DFT results

## AuPdRhTi in #47
DFT (r2SCAN) results
interband imaginary permittivity ε″ at 3 eV: 24
interband imaginary permittivity ε″ at 5 eV: 5.7